{"compound": "Gd6MoO12", "space_group": "R-3, no. 148", "method": "r²SCAN and HSE06", "frequency of the highest polar LO mode [cm⁻¹]": 682}
{"compound": "4H SiC(0001)A covered by K3Sb(0001) [P63/mmc]", "method": "r²SCAN+rVV10 with HSE06 band edges", "conduction band discontinuity ΔEc (positive if higher in K3Sb) [eV]": -2.03}
{"compound": "CaGaMnO5Sr", "space_group": "C2, no. 5", "method": "r²SCAN+U", "elastic constant C44 [GPa]": 65.5, "elastic constant C55 [GPa]": 67.0, "elastic constant C66 [GPa]": 67.5, "elastic constant C15 [GPa]": -14.1, "elastic constant C25 [GPa]": 4.9, "elastic constant C35 [GPa]": 10.0}
{"compound": "Zn0.8125Cd0.1875Se/ZnSe on GaAs(001)", "method": "HSE06 + SOC", "conduction band discontinuity ΔEc (positive if higher in ZnSe) [eV]": 0.198, "valence band discontinuity ΔEv (positive if higher in Zn0.8125Cd0.1875Se) [eV]": 0.054, "calculated band gap of Zn0.8125Cd0.1875Se [eV]": 2.067, "calculated band gap of ZnSe [eV]": 2.318}